DFT results

At the PBEsol level, the (010) surface of FeCoNi3 [Cmcm] (17.3 Å film) shows a DOS within ~0.2 eV of E_F of 0.980 states/eV per atom, a degree of spin polarisation around E_F of -66.16 % and a largest local magnetic moment (spin contribution) of 2.715 μ_B.
At the r2SCAN level, Ni2 Te1 Y5 [I4/mcm] shows an yttrium 4d density of states at the Fermi energy per eV per yttrium atom of 0.83, a nickel 3d density of states at the Fermi energy per eV per nickel atom of 0.33, a tellurium 5s density of states at the Fermi energy per eV per tellurium atom of 0.030 and a tellurium 5p density of states at the Fermi energy per eV per tellurium atom of 0.11.
At the SevenNet-0 (machine-learned potential) level, Zr3MoZn2 [Cmmm] shows a bulk modulus K of 107 GPa.
According to r2SCAN, Mg4RhPtSi2 [P-6m2] has a ΔH_f of -0.64 eV atom⁻¹.
According to HSE06, Cr1 O12 Sb1 Se4 [P2_1/c] has a calculated smallest direct band-gap energy E_g,dir of 4.05 eV and a calculated band gap including spin-orbit coupling of 3.97 eV.
At the r²SCAN+rVV10 level, amorphous Si89La11 oxynitride with 21% N (remark: a learned potential made the glass) shows a density of 2.981 g cm⁻³, a modulus of elasticity in tension of 92.8 GPa, an average coordination number of the cations of 4.21, an average bond distance of 1.789 Å and a formation energy of -2.59 eV atom⁻¹.
At the r2SCAN level, BeO [F-43m] shows an E_hull of 7 meV/atom, a cohesive energy per atom of 6.29 eV atom⁻¹ and a density of 3.04 g cm⁻³. Experiment gives BeO (alpha, P63mc) a density of 3.03 g/cm³ (300 K). Experiment gives BeO (hexagonal, P63mc) a cohesive energy of 6.07 eV per atom (atomization enthalpy at 298 K, thermochemical cycle).
According to r2SCAN, interstitial H in Sc2CuGa8 [P4/mmm] has a H–host binding energy for a single guest atom of -0.72 eV, a volume change on inserting one H atom of 6.1 Å3 and a change in total magnetization of the cell upon insertion of one H atom of 0.00 μ_B.
According to r2SCAN, CaBi2TeO8 [Cmmm] has a nearest-neighbour bond length d(Te–O) of 1.93 Å, a nearest-neighbour bond length d(Bi–O) of 2.15 Å and a nearest-neighbour bond length d(Ca–O) of 2.26 Å.
According to LDA, the Ag2 Sc1 Zn1 (001) surface [Cmcm] (film thickness 4.6 Å) has a DOS within ~0.2 eV of E_F of 0.717 states/eV per atom.
At the r²SCAN+rVV10 level, Bi2 F1 Sr3 [Pnma] shows a density of states at the Fermi energy including spin-orbit interaction of 0.25 per eV per atom.
According to r2SCAN, Dy1 Ga1 Ge2 Ru2 Tm2 [Cmcm] (remark: 4f moments left out) has a magnetic moment of 0.00 Bohr magnetons per atom.
At the r²SCAN+rVV10 level, I4/mcm W5Si3(100) on Fd-3m C(100), fit 2 shows a minimum distance across the interface d_min of 2.03 Å and an interface dipole potential of -0.956 eV.
According to r2SCAN, F1 In1 O4 W1 [C2/m] has an E_hull of 29 meV/atom, a cohesive energy per atom of 5.51 eV atom⁻¹, a density of 5.27 g cm⁻³ and a formation energy E_f calculated with spin–orbit coupling (SOC) of -2.271 eV atom⁻¹.
At the r2SCAN level, In3Sn [Immm] shows an average net Bader charge per In atom of 0.05 e and an average net Bader charge per Sn atom of -0.15 e.
At the r²SCAN+U level, 3R-AgNiO2 [R-3m] shows a Pugh's ratio B/G of 4.34, a v_l of 5.30 km s⁻¹, a sound velocity v_T (shear mode) of 2.23 km s⁻¹, a mean sound velocity v_m of 2.52 km s⁻¹, a Θ_D of 332 K and a minimal lattice thermal conductivity (k_min) of 1.1 W/m·K.